Within PET-OMat-S (machine-learned potential), AuRuV2O7 (gold ruthenium vanadium oxide) in C2 is found to have a cell volume V of 294.1 Å³ and a number of atoms in the cell of 22.
Within optB86b-vdW, Hf4Si2CN in P-3m1 is found to have a unit cell volume (Z = 1) of 120.5 Å³.
strontium thiocyanate (Sr(SCN)2) in Immm was studied in r2SCAN, where its volume of the unit cell (Z = 2) equals 292.3 Å³ and its volume per atom equals 20.88 Å³.
Within r2SCAN, La2IrGe2 (lanthanum iridium germanide) in C2/m is found to have a conventional cell volume of 475.8 Å³, a number of atoms in the cell of 20 and a volume per atom of 23.79 Å³.
Within r2SCAN+D3(BJ)-ATM, FrHO in Cmc21 is found to have a cell volume of 234.8 Å³ and a number of atoms in the cell of 12.
Within GAM, In2NSb in P3m1 is found to have a volume of the unit cell of 300.6 Å³ and a number of formula units Z of 3.
Within PBEsol, Cu2ZnSnS4 in I-42m is found to have a unit-cell volume of 310.5 Å³ and a number of atoms in the cell of 16.
the Co-Ni-In compound Co2Ni3In in P4mm was studied in r2SCAN, where its volume of the unit cell (24 atoms) equals 289.4 Å³ and its volume per atom equals 12.06 Å³.
Within PBE, the Fe-Pt-Ni compound Fe2PtNi in Pmmm is found to have a conventional cell volume of 50.90 Å³ and a number of formula units Z of 1.
Rb7GdO5 (rubidium gadolinium oxide) in P1 was studied in r2SCAN, where its unit cell volume equals 320.4 Å³, its number of formula units Z equals 1 and its volume per atom equals 24.65 Å³.
LiN3 in C2/m was studied in r2SCAN, where its volume of the conventional unit cell equals 85.52 Å³ and its number of formula units Z equals 2.
rhombohedral Bi in R-3m was studied in PBE, where its cell volume (hexagonal axes, 6 atoms) equals 221.2 Å³.
the Sr-Ca-Au-Bi compound SrCaAuBi in F-43m was studied in LDA, where its volume of the unit cell (Z = 4) equals 432.5 Å³.
Ta3NbW2Mo2 in I4mm was studied in r2SCAN, where its unit cell volume (16 atoms) equals 267.3 Å³.
LiAlSnPbO6 in R3 was studied in AM05, where its volume of the conventional unit cell (hexagonal axes) equals 341.2 Å³, its number of atoms in the cell equals 30 and its volume per atom equals 11.37 Å³.
Within r2SCAN, the Ni-Pt-Zn compound NiPt6Zn5 in Immm is found to have a cell volume of 335.8 Å³ and a number of formula units Z of 2.
Within HSE06, ZnBe2Te3 (zinc beryllium telluride) in Cc is found to have a conventional cell volume (24 atoms) of 585.1 Å³ and a volume per atom of 24.38 Å³.
Within r2SCAN, Ti8Fe16AlSi7 (titanium iron aluminum silicide) in Fm-3m is found to have a volume of the conventional unit cell of 1452 Å³ and a number of formula units Z of 4.
Within r2SCAN, CaCu3InS4 (calcium copper indium sulfide) in Ama2 is found to have a cell volume of 704.1 Å³, a number of atoms in the cell of 36 and a volume per atom of 19.56 Å³.
KTlC4 in P-3m1 was studied in r2SCAN, where its unit cell volume (Z = 2) equals 229.1 Å³.
SrCuMnGe2 (strontium copper manganese germanide) in I-4m2 was studied in HSEsol, where its volume of the conventional unit cell (Z = 2) equals 192.6 Å³.
SrZrO2Se in P4mm was studied in r2SCAN, where its unit cell volume (5 atoms) equals 97.88 Å³ and its volume per atom equals 19.58 Å³.
Within PBEsol, KAlSiO4 in I-4 is found to have a unit-cell volume (14 atoms) of 216.1 Å³ and a volume per atom of 15.44 Å³.
the Pd-Cu-In-Sn compound Pd6Cu6In2Sn in C2/m was studied in PET-MAD-S 1.6 (machine-learned potential), where its unit cell volume equals 441.5 Å³ and its number of formula units Z equals 2.
SrLuTcH6 (strontium lutetium technetium hydride) in P63mc was studied in r2SCAN, where its cell volume (Z = 2) equals 185.4 Å³ and its volume per atom equals 10.30 Å³.
Pt4Ga3Ge4 (platinum gallium germanide) in P63mc was studied in r2SCAN, where its unit cell volume (Z = 2) equals 386.5 Å³ and its volume per atom equals 17.57 Å³.
Within vdW-DF-cx, indium monoselenide (InSe) in P63/mmc is found to have a cell volume of 103.2 Å³ and a number of formula units Z of 2.
orthorhombic antimony selenide was studied in rev-vdW-DF2, where its cell volume (Z = 4) equals 547.4 Å³ and its volume per atom equals 27.37 Å³.
Within MACE-MPA-0 (machine-learned potential), SrCaTa2O6 (strontium calcium tantalum oxide) in I-42m is found to have a unit cell volume of 259.8 Å³ and a number of formula units Z of 2.
Within PET-OMat-S (machine-learned potential), Li4AuCuSb2 in R3m is found to have a unit-cell volume (hexagonal axes, Z = 3) of 407.2 Å³ and a volume per atom of 16.97 Å³.
Within r2SCAN, MgTi2H7 (magnesium titanium hydride) in Immm is found to have a unit-cell volume of 137.8 Å³ and a number of atoms in the cell of 20.
(C5H9N2)(HF2) in P21/m was studied in r2SCAN+rVV10, where its unit cell volume (38 atoms) equals 315.4 Å³.